Calculations on orthorhombic Rb2CuBi (Cmcm, #63) with HSEsol yield a volume of the conventional unit cell (Z = 4) of 590.9 Å³ and a volume per atom of 36.93 Å³.
Calculations on cubic BeMg3Te4 (P-43m, #215) with BEEF-vdW yield a volume of the unit cell of 252.7 Å³, a number of formula units Z of 1 and a volume per atom of 31.59 Å³.
With r²SCAN, we obtain for baddeleyite-type NbON a unit cell volume of 128.6 Å³ and a number of formula units Z of 4.
Calculations on monoclinic NiZnTe3O8 (C2, #5) with PBE+U yield a unit-cell volume of 784.2 Å³ and a number of atoms in the cell of 52.